{"compound": "Ba2CaWO6", "space_group": "Fm-3m", "method": "r²SCAN+U, scaled to measurement", "Eem(Mn²⁺) from r²SCAN+U [eV]": 1.92}
{"compound": "Mg3S2O12Se", "space_group": "Cmcm, no. 63", "method": "r²SCAN+U, scaled to measurement", "Eem(Mn²⁺) from r²SCAN+U [eV]": 1.80}